Calculated properties

Calculations on HoNi4Cd (space group F-43m) with DFT-r2SCAN yield an avg. Bader vol. (Ho) of 14.2 Å3, an avg. Bader vol. (Ni) of 13.2 Å3 and an avg. Bader vol. (Cd) of 16.7 Å3.

With DFT-r2SCAN, we obtain for orthorhombic Ti3Nb (space group Amm2) an avg. Bader vol. (Ti) of 16.1 Å3 and an avg. Bader vol. (Nb) of 21.9 Å3.

With DFT-r2SCAN, we obtain for monoclinic NbNi2Rh6 (space group C2/m) an avg. Bader vol. (Nb) of 11.8 Å3, an avg. Bader vol. (Ni) of 11.0 Å3 and an avg. Bader vol. (Rh) of 14.6 Å3.

Calculations on monoclinic FrCl4 (space group P2_1/c) with r2SCAN+rVV10 yield an avg. Bader vol. (Fr) of 40.7 Å3 and an avg. Bader vol. (Cl) of 30.0 Å3.

Calculations on monoclinic MgH2Cl2 (space group C2/m) with r2SCAN+rVV10 yield an avg. Bader vol. (Mg) of 5.4 Å3, an avg. Bader vol. (H) of 10.2 Å3 and an avg. Bader vol. (Cl) of 31.4 Å3.

With DFT-r2SCAN, we obtain for orthorhombic Y3Si2O8Cl (space group Pnma) an avg. Bader vol. (Y) of 12.5 Å3, an avg. Bader vol. (Si) of 2.8 Å3, an avg. Bader vol. (O) of 14.9 Å3 and an avg. Bader vol. (Cl) of 26.1 Å3.

Calculations on monoclinic Cs4GeTe6 (space group P2_1/c) with r2SCAN+rVV10 yield an avg. Bader vol. (Cs) of 40.6 Å3, an avg. Bader vol. (Ge) of 19.8 Å3 and an avg. Bader vol. (Te) of 49.1 Å3.

With r2SCAN+rVV10, we obtain for monoclinic CsBi (space group P2_1/c) an avg. Bader vol. (Cs) of 43.0 Å3 and an avg. Bader vol. (Bi) of 53.4 Å3.

Calculations on TaNi6Sn (space group P4/mmm) with DFT-r2SCAN yield an avg. Bader vol. (Ta) of 12.3 Å3, an avg. Bader vol. (Ni) of 11.8 Å3 and an avg. Bader vol. (Sn) of 15.1 Å3.

With r2SCAN+rVV10, we obtain for rhombohedral BiNi2Te2 (space group R-3m) an avg. Bader vol. (Bi) of 24.9 Å3, an avg. Bader vol. (Ni) of 13.9 Å3 and an avg. Bader vol. (Te) of 28.4 Å3.

Calculations on orthorhombic Pt2MnSi (space group Cmcm) with DFT-r2SCAN yield an avg. Bader vol. (Pt) of 19.8 Å3, an avg. Bader vol. (Mn) of 10.8 Å3 and an avg. Bader vol. (Si) of 9.2 Å3.

With DFT-r2SCAN, we obtain for orthorhombic Ca3Cu5Ga6 (space group Pmmn) an avg. Bader vol. (Ca) of 13.2 Å3, an avg. Bader vol. (Cu) of 17.2 Å3 and an avg. Bader vol. (Ga) of 19.0 Å3.

Calculations on Nb3CrMn2 (space group P4/mmm) with DFT-r2SCAN yield an avg. Bader vol. (Nb) of 14.8 Å3, an avg. Bader vol. (Cr) of 13.7 Å3 and an avg. Bader vol. (Mn) of 14.4 Å3.

Calculations on tetragonal Y2NiPd3Ga4 (space group P-4m2) with DFT-r2SCAN yield an avg. Bader vol. (Y) of 15.9 Å3, an avg. Bader vol. (Ni) of 15.8 Å3, an avg. Bader vol. (Pd) of 22.1 Å3 and an avg. Bader vol. (Ga) of 16.1 Å3.

With r2SCAN+rVV10, we obtain for orthorhombic K3Br2F (space group Pnma) an avg. Bader vol. (K) of 21.8 Å3, an avg. Bader vol. (Br) of 47.1 Å3 and an avg. Bader vol. (F) of 18.9 Å3.

With r2SCAN+rVV10, we obtain for monoclinic Co2PtSe6 (space group C2/m) an avg. Bader vol. (Co) of 10.1 Å3, an avg. Bader vol. (Pt) of 17.3 Å3 and an avg. Bader vol. (Se) of 23.4 Å3.

With r2SCAN+rVV10, we obtain for monoclinic C10H6Cd2Cl4CuN4O4 (space group C2/c) an avg. Bader vol. (Cl) of 31.4 Å3.

With DFT-r2SCAN, we obtain for orthorhombic MgZnPdO4 (space group Imma) an avg. Bader vol. (Mg) of 4.4 Å3, an avg. Bader vol. (Zn) of 10.9 Å3, an avg. Bader vol. (Pd) of 10.9 Å3 and an avg. Bader vol. (O) of 12.3 Å3.

Calculations on orthorhombic YMnInTe3 (space group Pnma) with r2SCAN+rVV10 yield an avg. Bader vol. (Y) of 16.3 Å3, an avg. Bader vol. (Mn) of 15.5 Å3, an avg. Bader vol. (In) of 29.5 Å3 and an avg. Bader vol. (Te) of 42.4 Å3.

Calculations on orthorhombic RbAuO2 (space group Cmcm) with DFT-r2SCAN yield an avg. Bader vol. (Rb) of 26.9 Å3, an avg. Bader vol. (Au) of 23.2 Å3 and an avg. Bader vol. (O) of 16.0 Å3.

With DFT-r2SCAN, we obtain for tetragonal Fr3ZnH5 (space group I4/mcm) an avg. Bader vol. (Fr) of 43.3 Å3, an avg. Bader vol. (Zn) of 17.3 Å3 and an avg. Bader vol. (H) of 14.7 Å3.

Calculations on C2H6N6 (space group P21/c) with r2SCAN+rVV10 yield an avg. Bader vol. (C) of 6.5 Å3, an avg. Bader vol. (H) of 4.2 Å3 and an avg. Bader vol. (N) of 12.6 Å3.

Calculations on tetragonal Sc2TiRu3 (space group P4/mmm) with DFT-r2SCAN yield an avg. Bader vol. (Sc) of 9.9 Å3, an avg. Bader vol. (Ti) of 9.4 Å3 and an avg. Bader vol. (Ru) of 21.5 Å3.

Calculations on Mg3Au12In (space group P4/mmm) with DFT-r2SCAN yield an avg. Bader vol. (Mg) of 5.6 Å3, an avg. Bader vol. (Au) of 20.8 Å3 and an avg. Bader vol. (In) of 15.6 Å3.